Computed values

## ScPdLiAl (I-4m2, No. 119)
GGA-PBEsol results
elastic stiffness c44: 63.30 GPa
Poisson's ratio (Hill): 0.286
longitudinal wave velocity of the polycrystalline aggregate: 5.756 km s⁻¹
vt (polycrystal): 3.150 km s⁻¹
Debye temperature from elastic constants: 417.9 K